Q: What does r2SCAN give for ordered Ta₀.₂Nb₀.₈Rh [#123]?
A: The shear modulus G is 82.5 GPa, the elastic modulus is 222 GPa, the lateral contraction ratio ν is 0.35, the mass density is 11.3 g/cc, the bulk modulus is 240 GPa and the universal anisotropy is 1.7.

Task: estimate the r2SCAN+U result for orthorhombic WO₂.
Answer: shear modulus G 135 GPa and elastic modulus 341 GPa

Q: What does r2SCAN give for CaRu4As12 [Im-3]?
A: The shear modulus G is 73.2 GPa, the elastic modulus is 186 GPa, the lateral contraction ratio ν is 0.27, the mass density is 7.18 g/cc, the bulk modulus is 133 GPa and the universal anisotropy is 0.01.

Q: What does r2SCAN give for BaAgInGa2 [Imm2]?
A: The shear modulus G is 27.2 GPa, the elastic modulus is 69.4 GPa, the lateral contraction ratio ν is 0.28, the mass density is 6.74 g/cc, the bulk modulus is 51.2 GPa and the universal anisotropy is 0.41.

Task: estimate the r2SCAN result for SrZnAl₂ [#63].
Answer: shear modulus G 32.6 GPa, elastic modulus 79.8 GPa, lateral contraction ratio ν 0.23, mass density 3.78 g/cc, bulk modulus 46.6 GPa and universal anisotropy 0.88

Task: estimate the r2SCAN result for Nd₃MnGaS₇ [#173].
Answer: shear modulus G 31.9 GPa, elastic modulus 81.6 GPa, lateral contraction ratio ν 0.28, mass density 4.86 g/cc, bulk modulus 60.5 GPa and universal anisotropy 0.71

Task: estimate the r2SCAN+U result for BaLa2Mn2O7 [I4/mmm].
Answer: shear modulus G 75.8 GPa, elastic modulus 195 GPa, lateral contraction ratio ν 0.29, mass density 6.57 g/cc, bulk modulus 154 GPa and universal anisotropy 0.17

Q: What does r2SCAN+rVV10 give for Hf₂CBi₂ [#166]?
A: The shear modulus G is 25.5 GPa, the elastic modulus is 67.3 GPa, the lateral contraction ratio ν is 0.32, the mass density is 11.9 g/cc, the bulk modulus is 50.5 GPa and the universal anisotropy is 13.

Task: estimate the r2SCAN+rVV10 result for Ba₂IrO₅ [#62].
Answer: shear modulus G 52 GPa and elastic modulus 133 GPa

Task: estimate the r2SCAN result for NbGaAl₂ [#119].
Answer: shear modulus G 110 GPa, elastic modulus 261 GPa, lateral contraction ratio ν 0.18, mass density 5.76 g/cc, bulk modulus 137 GPa and universal anisotropy 0.14

Q: What does r2SCAN+rVV10 give for C₉H₇NO₄Zn [#15]?
A: The shear modulus G is 18.4 GPa, the elastic modulus is 47.4 GPa, the lateral contraction ratio ν is 0.29, the mass density is 2.19 g/cc, the bulk modulus is 30.2 GPa and the universal anisotropy is 4.7.

Q: What does r2SCAN give for La3InGa2 [P4/mmm]?
A: The shear modulus G is 27.0 GPa, the elastic modulus is 69.4 GPa, the lateral contraction ratio ν is 0.29, the mass density is 6.59 g/cc, the bulk modulus is 54.4 GPa and the universal anisotropy is 1.6.